Computed values

At the RPBE level, YbAgGe (#189) shows a magnetization M of 0.00 μ_B/atom.
At the r2SCAN meta-GGA level, Zn2CrN3 (#36) shows a Zn 3d partial density of states at the Fermi level per eV per Zn atom of 0.012, a Cr 3d partial density of states at the Fermi level per eV per Cr atom of 0.52 and a N 2p partial density of states at the Fermi level per eV per N atom of 0.12.
At the r2SCAN meta-GGA level, La2ZnRuO6 (#148) shows a calculated direct band gap of 0.63 eV.
According to r2SCAN meta-GGA, Mg2ZrZn3 (#123) has a mean net atomic charge of Mg from Bader analysis of 1.54 e, a mean net atomic charge of Zr from Bader analysis of 1.02 e and a mean net atomic charge of Zn from Bader analysis of -1.37 e.
At the r2SCAN with HSE06 band edges level, Hf2Ni in contact with zinc oxide (000-1) (remark: this method failed its lab check) shows a Schottky barrier height for electrons of -0.53 eV and a Schottky barrier height for holes of 3.03 eV.
According to r2SCAN meta-GGA, Ca2Rh2Sn (#71) has a density of electronic states at εF of 0.64 per eV per atom.
At the r2SCAN meta-GGA level, GdHO (#62) shows a compression modulus of 118 GPa.
According to r2SCAN meta-GGA, Tm(SeO3)Cl (#62) (at 300 K) has a lattice thermal conductivity of 2.5 W m-1 K-1, an isotope-pure lattice thermal conductivity (LTC) of 2.5 W m-1 K-1, a lattice thermal conductivity κL for 100 nm grains of 1.9 W m-1 K-1, a lattice heat diffusivity of 1.3 mm²/s, a volumetric heat capacity at constant volume of 1.87 MJ/(m³ K) and a heat-capacity-weighted anharmonic linewidth-to-frequency ratio in percent of 2.5.
At the phonons at Γ and the response to a field (r2SCAN+rVV10) level, ordered Mg0.75Zn0.25Te (#121) (temperature: 600, bands: hse06, carriers: electrons, doping: 19) shows a relative permittivity εr (static, AMSET input) of 7.9 and an effective PO phonon energy ħω_PO of 32 meV.
According to r2SCAN meta-GGA, electron self-trapping in BaCl2·H2O (#62) has a trapping energy E_trap of 0.91 eV, a trap level below the conduction band edge of 4.77 eV, a structural distortion energy ΔE_dist of 3.86 eV and an activation energy for hopping of 0.81 eV.
At the r2SCAN+U and HSE06 level, ScInCrF6 (#5) (remark: signs depend on the cell's orientation) shows a piezoelectric modulus e14 of -0.10 C/m2, a piezoelectric modulus e16 of -0.06 C/m2, a piezoelectric modulus e21 of 0.29 C/m2, a piezoelectric modulus e22 of 0.50 C/m2, a piezoelectric modulus e23 of 0.25 C/m2 and a piezoelectric modulus e25 of 0.08 C/m2.
According to PBE0, LiGdF4 (I41/a) has a compression modulus of 81 GPa. In experiments on it, the bulk modulus is 76 GPa (Birch-Murnaghan fit).